Computed values

Compound & Space group & Theory & Result \\
\hline
YCl (yttrium monochloride) & R-3m & r²SCAN & E_form -1.77 eV/atom \\
strontium palladium arsenide (Sr2Pd5As3) & Ibam & r²SCAN & N(EF) 0.58 per eV per atom \\
Ga0.375Al0.625Sb/Ga0.25Al0.75Sb heterojunction, (001) orientation, at the in-plane lattice constant of Ga0.25Al0.75Sb & - & HSE06 + spin-orbit coupling & conduction band step from Ga0.375Al0.625Sb to Ga0.25Al0.75Sb 0.051 eV; valence band step from Ga0.25Al0.75Sb to Ga0.375Al0.625Sb 0.063 eV; calculated bandgap of Ga0.375Al0.625Sb 1.303 eV; calculated bandgap of Ga0.25Al0.75Sb 1.418 eV \\
YSiF7 & P21 & GW (G₀W₀@r²SCAN) & calculated VBM–CBM gap 12.82 eV \\